Crystal & Symmetry & Functional & Hole effective mass along c [m_0] & Hole eff. mass (a direction) [m_0] & Hole eff. mass (b direction) [m_0] \\
\hline
FrAuS2 & Cmcm & r2SCAN+rVV10 & 0.54 & 2.2 & 11 \\